DFT results

monoclinic CaAg2MgF6 [P21/c, monoclinic] / DFT-r2SCAN / conventional cell volume (Z = 2) 269.0 Å³
hexagonal WPb2 [P6222, hexagonal] / DFT-PBE / conventional cell volume 205.1 Å³ / number of atoms in the cell 9
orthorhombic C2N2Te [Cmce, orthorhombic] / r²SCAN+D4 / conventional cell volume 880.1 Å³ / number of atoms in the cell 40 / volume per atom 22.00 Å³
orthorhombic Cd2HgZnSe3S [Pmm2, orthorhombic] / DFT-HSE06 / conventional cell volume 212.6 Å³ / number of atoms in the cell 8
tetragonal Au13Zn3 [P4mm, tetragonal] / DFT-r2SCAN / conventional cell volume (Z = 1) 270.2 Å³
triclinic AlIn3N2PAs [P1, triclinic] / DFT-r2SCAN / conventional cell volume (8 atoms) 151.8 Å³
Zn3PBr3 [Pm] / HSEsol / conventional cell volume 180.6 Å³ / number of formula units Z 1 / volume per atom 25.80 Å³
rhombohedral BaHfP2 [R-3m, rhombohedral] / DFT-PBEsol / conventional cell volume (hexagonal axes) 282.3 Å³ / number of formula units Z 3
cubic Li6CdCl8 [Fm-3m, cubic] / DFT (LDA) / conventional cell volume 1022 Å³ / number of formula units Z 4
orthorhombic KEuVO4 [Cmcm, orthorhombic] / DFT-r2SCAN / conventional cell volume 449.1 Å³ / number of atoms in the cell 28
orthorhombic Sn2Cd3Se2Te3 [Imm2, orthorhombic] / DFT-r2SCAN / conventional cell volume (20 atoms) 551.8 Å³
In2Ga3As2P3 [Imm2] / SevenNet-0 (machine-learned potential) / conventional cell volume 479.6 Å³ / number of formula units Z 2